Calculated properties

Calculations on M'-YTaO4 with CAM-B3LYP yield a median energy of the optical transitions of 14.09 eV.
With rev-vdW-DF2, we obtain for ZrS2O8 [C2/m, monoclinic] a median energy of the optical transitions of 9.920 eV.